Calculated properties

UO (R$\bar{3}$m, No. 166) was studied in DFT-r2SCAN, where its crystal density equals 14.56 g/cc, its cohesion energy equals 6.72 eV/atom and its electronic DOS g(E$_F$) equals 0.64 per eV per atom. As measured, UO (NaCl type, Fm-3m) has a density of 14.1 g/cm³ (X-ray).
Within r2SCAN+rVV10, rock-salt KBr is found to have a crystal density of 2.83 g/cc and a cohesion energy of 3.18 eV/atom. In the lab, it shows a density of 2.75 g/cm³ (NaCl type, 293 K, X-ray) and a cohesive energy of 3.08 eV per atom (NaCl type).